Computed values

r²SCAN+rVV10 run on monoclinic Rb₂CaSn₂S₄ in C2/m finished: average Bader volume of Rb = 28.1 Å3, average Bader volume of Ca = 13.4 Å3, average Bader volume of Sn = 24.0 Å3, average Bader volume of S = 34.9 Å3
r²SCAN+D4 run on alpha-P₄S₄ in C2/c finished: E_f = -0.2 eV atom⁻¹ [measured: P4S4 (phase not stated): formation enthalpy = -170.5 kJ/mol (298 K)]